Calculated properties

[GAM] CuAlO2 (space group #166): volume of the unit cell (hexagonal axes) = 117.7 Å³, number of formula units Z = 3
[PET-OMat-S+D3(BJ) (machine-learned potential)] In3GaAlAsSb4 (space group #6): volume of the unit cell = 624.4 Å³, number of formula units Z = 2
[PBEsol] LiLaSn (space group #62): volume of the unit cell = 307.1 Å³, number of atoms in the cell = 12, volume per atom = 25.59 Å³
[r²SCAN] KNaLiVSe4 (space group #82): volume of the unit cell (Z = 2) = 439.5 Å³
[r²SCAN] NpIr2Si2 (space group #139): volume of the unit cell (10 atoms) = 167.6 Å³, volume per atom = 16.76 Å³
[vdW-DF3-opt1] Y2GaSi2 (space group #71): volume of the unit cell (10 atoms) = 200.6 Å³, volume per atom = 20.05 Å³
[PBEsol] VFePt2 (space group P4/mmm) (remark: doubtful): volume of the unit cell = 54.10 Å³, number of atoms in the cell = 4
[SevenNet-l3i5 (machine-learned potential)] Hg2Mg2S3Te (space group #8): volume of the unit cell (16 atoms) = 440.0 Å³
[r²SCAN+U] AgFePdF6 (space group #146): volume of the unit cell (hexagonal axes) = 382.9 Å³, number of atoms in the cell = 27
[MACE-MPA-0 (machine-learned potential)] CoPtPd2Si4 (space group #6): volume of the unit cell = 112.9 Å³, number of atoms in the cell = 8
[SevenNet-0 (machine-learned potential)] Co2Ag2Ir3 (space group #8) (remark: doubtful: it relaxed to a cell whose proportions differ from the given one's by over 8%): volume of the unit cell (Z = 2) = 205.2 Å³
[LDA] L10 NiCu: volume of the unit cell = 20.83 Å³, number of atoms in the cell = 2, volume per atom = 10.42 Å³
[r²SCAN] K2TlReO6 (space group Fm-3m): volume of the unit cell = 552.4 Å³, number of formula units Z = 4
[Stillinger-Weber (force field)] Cd5HgS3Te3 (space group #8): volume of the unit cell = 698.3 Å³, number of atoms in the cell = 24
[r²SCAN+rVV10] C10H10Cu2O12 (space group P21/c): volume of the unit cell (Z = 2) = 658.9 Å³
[r²SCAN] Zn4AsNBr2 (space group I-4): volume of the unit cell (Z = 2) = 339.4 Å³